## rhombohedral Mg$_{3}$IO$_{6}$ in R$\bar{3}$
DFT (r2SCAN) results
unit-cell volume (hexagonal axes, Z = 6): 699.0 Å³
volume per atom: 11.65 Å³

## trigonal CuSnP in P$\bar{3}$m1
r2SCAN+rVV10 results
unit-cell volume (Z = 24): 1338 Å³

## tetragonal Zr$_{4}$CoPd in P4/mmm
hybrid DFT (HSE06) results
unit-cell volume: 117.0 Å³
number of formula units Z: 1
volume per atom: 19.50 Å³

## rhombohedral RbHgBr$_{3}$ in R$\bar{3}$c
r2SCAN+rVV10 results
unit-cell volume (hexagonal axes): 986.7 Å³
number of formula units Z: 6
volume per atom: 32.89 Å³

## Cr3Si-type triniobium aluminide
hybrid DFT (HSE06) results
unit-cell volume (Z = 2): 137.7 Å³

## cubic Hf$_{2}$CrMn in Fm$\bar{3}$m
MACE-MPA-0 (machine-learned potential) results
unit-cell volume (Z = 4): 261.0 Å³

## trigonal Ba$_{2}$Sc$_{2}$Se$_{5}$ in P$\bar{3}$m1
DFT (r2SCAN) results
unit-cell volume: 266.9 Å³
number of atoms in the cell: 9

## trigonal Ti$_{9}$C$_{4}$ in P31m
DFT (r2SCAN) results
unit-cell volume: 175.6 Å³
number of formula units Z: 1

## Zr3Pd2Ni2P4 in Pm
MACE-MPA-0 (machine-learned potential) results
unit-cell volume (Z = 1): 174.7 Å³

## orthorhombic Ni$_{2}$AgCuPd$_{2}$ in Amm2
DFT (PBEsol) results
unit-cell volume (12 atoms): 181.3 Å³
volume per atom: 15.11 Å³

## orthorhombic NbRu$_{7}$ in Fmm2
TM results
unit-cell volume: 447.1 Å³
number of atoms in the cell: 32

## baddeleyite-type niobium(V) oxynitride in P2$_{1}$/c
DFT (r2SCAN) results
unit-cell volume: 128.6 Å³
number of formula units Z: 4

## tetragonal Ir$_{2}$AgAuSn$_{8}$ in I4/mmm
hybrid DFT (HSE06) results
unit-cell volume (Z = 2): 555.2 Å³

## orthorhombic Be$_{4}$Te$_{3}$O in Amm2
DFT (PBEsol) results
unit-cell volume: 296.1 Å³
number of atoms in the cell: 16
volume per atom: 18.50 Å³

## Li3Nb3FeOs2Sn3 in Imm2
hybrid DFT (HSE06) results
unit-cell volume: 362.8 Å³
number of formula units Z: 2

## tetragonal MgCdF$_{4}$ in I4$_{1}$md
r2SCAN+D4 results
unit-cell volume: 309.7 Å³
number of formula units Z: 4

## tetragonal Ti$_{4}$RuRh in P4/mmm
DFT (r2SCAN) results
unit-cell volume (6 atoms): 91.44 Å³

## rhombohedral Ti$_{2}$GeC in R3m
vdW-DF2 results
unit-cell volume (hexagonal axes): 172.3 Å³
number of atoms in the cell: 12

## orthorhombic Rb$_{4}$Al$_{5}$In in Imm2
DFT (r2SCAN) results
unit-cell volume: 664.9 Å³
number of formula units Z: 2

## rhombohedral yttrium monoiodide in R$\bar{3}$m
r2SCAN+rVV10 results
unit-cell volume (hexagonal axes): 425.0 Å³
number of atoms in the cell: 12

## monoclinic InGaO$_{3}$ in C2/m
DFT (PBEsol) results
unit-cell volume: 251.5 Å³
number of formula units Z: 4

## tetragonal SrBe$_{2}$P$_{2}$ in I4/mmm
SCAN results
unit-cell volume: 167.9 Å³
number of atoms in the cell: 10

## orthorhombic MgCd$_{2}$Hg$_{2}$S$_{5}$ in Imm2
DFT (r2SCAN) results
unit-cell volume: 501.3 Å³
number of formula units Z: 2

## HfZr2Ni4Ge4 in Immm
HISS results
unit-cell volume: 322.4 Å³
number of formula units Z: 2

## OsAsTe in P21/c
DFT (r2SCAN) results
unit-cell volume (12 atoms): 241.0 Å³
volume per atom: 20.08 Å³

## tetragonal TiMnPt$_{2}$ in I4/mmm
r2SCAN+rVV10 results
unit-cell volume (Z = 2): 118.3 Å³

## monoclinic Sc$_{3}$SbS in C2/c
DFT (r2SCAN) results
unit-cell volume: 874.0 Å³
number of atoms in the cell: 40

## willemite-II trisilicon tetranitride in I$\bar{4}$3d
DFT (PBEsol) results
unit-cell volume: 269.1 Å³
number of atoms in the cell: 28

## tetragonal Na$_{2}$TlNbO$_{4}$ in I$\bar{4}$2m
DFT-LDA results
unit-cell volume: 248.5 Å³
number of formula units Z: 2

## monoclinic CuAlTeS in Cc
r2SCAN+rVV10 results
unit-cell volume (Z = 4): 355.2 Å³

## orthorhombic CrVW$_{2}$O$_{8}$ in Cmmm
r2SCAN+U results
unit-cell volume (Z = 2): 259.2 Å³

## cubic Fe$_{2}$Rh in Fd$\bar{3}$m
rev-vdW-DF2 results
unit-cell volume (Z = 8): 287.0 Å³